With r²SCAN+U, we obtain for V2Mo2O11 (P1) a formation energy per atom of -2.0 eV atom⁻¹.
With r²SCAN+rVV10, we obtain for C13H21NO2S2 (P2_1) an electron effective mass me* along the a direction of 3.6 mₑ and a me*[010] of 14 mₑ.
Calculations on W3Te5S (Cm) with optB88-vdW yield a lowest zone-centre optic mode frequency (negative when imaginary) of 44.18 1/cm.
With r²SCAN+DMFT at 600 K, we obtain for AlNb4O10 (P4_2/mnm) (double counting: following, bands: r2scan, kelvin: 600) a share of the density of states projected onto magnetic ions at the poorer gap edge in dynamical mean-field theory (0 if there is no gap or a wide band sets it) of 0.00 %.
With r2SCAN, we obtain for Zr3Au2Cd (P4/mmm) a ρλ figure of merit for c-axis transport of 13.07 10⁻¹⁶ Ω m².
With vdW-DF, we obtain for a neutral sulfur vacancy (next to 2 Sn and 1 Ti) in HfTi2SnS8 (P2/m) (supercell size: 24 atoms, reference: pure elements) (remark: doubtful: it includes the strain energy of another functional's geometry) a formation enthalpy of 1.0 eV.
Calculations on YCuMgO3 (P2_1/c) with r2SCAN yield a formation energy per atom of -2.6 eV atom⁻¹.
With r²SCAN+U, we obtain for ordered Cd0.5Zn0.5CoF4 (Cmmm) an average spin moment per Co atom including induced moments of 3 μ_B.
Calculations on electrons as charge carriers in AgZn3InS5 (P1) with HSE06 + SOC yield a maximum power factor per unit relaxation time (PF/τ) at 300 K of 1.8 ×10¹⁰ W/(m K² s), a maximum power factor per unit relaxation time (PF/τ) at 600 K of 4.9 ×10¹⁰ W/(m K² s) and a maximum power factor per unit relaxation time (PF/τ) at 900 K of 8.6 ×10¹⁰ W/(m K² s).
Calculations on a PdCu3/Si(110) Schottky contact with r²SCAN with HSE06 band edges (remark: this method failed its lab check) yield an n-type barrier height of 0.51 eV and a p-type barrier height of 0.61 eV.
With r2SCAN, we obtain for K3AuSn4 (Pmmn) a calculated band gap of 0.6 eV.
With r²SCAN with HSE06 band edges, we obtain for a platinum vacancy in Zr2Pt2GaSb (I-42d) an unpaired-electron count n_unp at a net charge of 0 of 0.00 and an unpaired-electron count n_unp at a net charge of -1 of 1.